First-principles data

- iron dinitride in Pnnm: LDA unit cell volume (6 atoms) 43.13 Å³